Calculated properties

## Tl4Br3F2 (space group C2/m)
r²SCAN+rVV10 results
E_f: -1.3 eV per atom

## MnCuSbO6 (space group P4_2nm)
r²SCAN+U results
E_f: -1.4 eV per atom

## In4NAs2Sb (space group R3m)
HSE06 results
remark: doubtful: it includes the strain energy of another functional's geometry
E_f: 0.0 eV per atom

## Nd2Ca2O3N (space group R-3m)
r2SCAN results
E_f: -2.8 eV per atom

## Mg2In (space group P-62m)
r2SCAN results
E_f: -0.1 eV per atom

## neodymium nickel boride Nd3Ni13B2 (space group P6/mmm)
PBE+D3 results
E_f: -0.4 eV per atom

## indium tin selenide In2SnSe (space group I-42d)
HSE06 results
E_f: -0.3 eV per atom

## silver aluminum gallium oxide Ag3AlGa2O6 (space group C2/m)
r²SCAN+D3(BJ) results
E_f: -1.7 eV per atom

## copper scandium gallium telluride CuScGaTe4 (space group P222)
HSE06 results
remark: doubtful: it includes the strain energy of another functional's geometry
E_f: -0.5 eV per atom

## molybdenum silicide Mo5Si2 (space group C2/c)
r2SCAN results
E_f: -0.3 eV per atom

## lanthanum osmium zinc carbide LaOs2Zn2C (space group P4/mmm)
r2SCAN results
E_f: -0.2 eV per atom

## sodium copper hafnium selenide NaCuHf2Se5 (space group Cmcm)
r2SCAN results
E_f: -1.3 eV per atom

## K2InBiCl6 (space group R3)
HSE06 results
E_f: -1.4 eV per atom

## Hf4CoBi2 (space group I4/mcm)
r²SCAN+rVV10 results
E_f: -0.3 eV per atom

## PbSbS2F (space group C2/m)
HSE06+D3 results
E_f: -1.0 eV per atom

## GeSbTe3 (space group R3m)
LDA results
E_f: -0.1 eV per atom

## gallium antimonate (space group Cmmm)
LDA results
E_f: -1.9 eV per atom

## calcium ruthenium oxide Ca2Ru3O8 (space group C2/m)
HSE06 results
remark: doubtful: the cell isn't fully relaxed
E_f: -1.7 eV per atom

## intermetallic Sr2Pd3InGa4 (space group P-4m2)
r2SCAN results
E_f: -0.7 eV per atom

## titanium vanadium carbide Ti2V2C3 (space group C2/m)
r2SCAN results
E_f: -0.7 eV per atom

## intermetallic Ba2ZnIn7 (space group P-4m2)
r²SCAN+rVV10 results
E_f: -0.5 eV per atom

## hafnium silicide Hf3Si (space group Cmcm)
r2SCAN results
E_f: -0.5 eV per atom

## Ta5As2P3 (space group P-6m2)
r²SCAN+SOC results
E_f: -0.9 eV per atom

## MgCaSi2Ge (space group Pm)
OFR2 results
remark: doubtful: it includes the strain energy of another functional's geometry
E_f: -0.1 eV per atom